Sn4TeS3 in Pm, at 300 K / r2SCAN+rVV10 / a-axis phonon thermal conductivity κ_ph 0.95 W m-1 K-1 / κ_ph ∥ b 2.2 W m-1 K-1 / κ_L,c 0.57 W m-1 K-1
Ba12FeSi3S20 in Pm, at 600 K / r2SCAN+rVV10 / a-axis phonon thermal conductivity κ_ph 0.61 W m-1 K-1 / κ_ph ∥ b 0.67 W m-1 K-1 / κ_L,c 0.58 W m-1 K-1
ZnBeS2 in Pna21, at 600 K / DFT (r2SCAN) / a-axis phonon thermal conductivity κ_ph 7.7 W m-1 K-1 / κ_ph ∥ b 7.5 W m-1 K-1 / κ_L,c 8.3 W m-1 K-1
ilmenite-type CuVO3 in R-3, at 300 K / DFT (r2SCAN) / lattice thermal conductivity κ_L 4.1 W m-1 K-1 / k_L (no isotope scattering) 4.1 W m-1 K-1 / lattice thermal conductivity at a grain size of 100 nm 3.2 W m-1 K-1 / phonon thermal diffusivity 1.3 mm²/s / isochoric volumetric heat capacity 3.24 MJ/(m³ K) / anharmonic phonon linewidth as a percentage of phonon frequency (weighted by heat capacity) 3.8
Ag2Ga2Se3S in C2, at 300 K / DFT (r2SCAN) / lattice thermal conductivity κ_L 0.58 W m-1 K-1 / k_L (no isotope scattering) 0.58 W m-1 K-1 / lattice thermal conductivity at a grain size of 100 nm 0.51 W m-1 K-1 / phonon thermal diffusivity 0.35 mm²/s / isochoric volumetric heat capacity 1.64 MJ/(m³ K) / anharmonic phonon linewidth as a percentage of phonon frequency (weighted by heat capacity) 5.0
AgFe(CO3)2 in R-3, at 600 K / r2SCAN+U / a-axis phonon thermal conductivity κ_ph 2.2 W m-1 K-1 / κ_ph ∥ b 2.2 W m-1 K-1 / κ_L,c 0.96 W m-1 K-1
La6MgGe2S14 in P3, at 300 K / DFT (r2SCAN) / a-axis phonon thermal conductivity κ_ph 1.9 W m-1 K-1 / κ_ph ∥ b 1.9 W m-1 K-1 / κ_L,c 2.5 W m-1 K-1
RbAuBr2Cl2 in C2/c, at 300 K / r2SCAN+rVV10 / a-axis phonon thermal conductivity κ_ph 0.48 W m-1 K-1 / κ_ph ∥ b 0.42 W m-1 K-1 / κ_L,c 0.38 W m-1 K-1
Sr2Sn3O8 in C2/m, at 600 K / DFT (r2SCAN) / lattice thermal conductivity κ_L 4.6 W m-1 K-1 / k_L (no isotope scattering) 4.6 W m-1 K-1 / lattice thermal conductivity at a grain size of 100 nm 3.2 W m-1 K-1 / phonon thermal diffusivity 1.8 mm²/s / isochoric volumetric heat capacity 2.59 MJ/(m³ K) / anharmonic phonon linewidth as a percentage of phonon frequency (weighted by heat capacity) 3.2
Gd3FeO6 in Cmc21, at 300 K / r2SCAN+U / a-axis phonon thermal conductivity κ_ph 4.4 W m-1 K-1 / κ_ph ∥ b 3.8 W m-1 K-1 / κ_L,c 6.0 W m-1 K-1
SrMnIrO6 in P312, at 300 K / r2SCAN+U / lattice thermal conductivity κ_L 7.1 W m-1 K-1 / k_L (no isotope scattering) 7.1 W m-1 K-1 / lattice thermal conductivity at a grain size of 100 nm 4.8 W m-1 K-1 / phonon thermal diffusivity 3.1 mm²/s / isochoric volumetric heat capacity 2.32 MJ/(m³ K) / anharmonic phonon linewidth as a percentage of phonon frequency (weighted by heat capacity) 1.0
SrGe7P12 in R-3, at 300 K / DFT (r2SCAN) / a-axis phonon thermal conductivity κ_ph 1.0 W m-1 K-1 / κ_ph ∥ b 1.0 W m-1 K-1 / κ_L,c 0.71 W m-1 K-1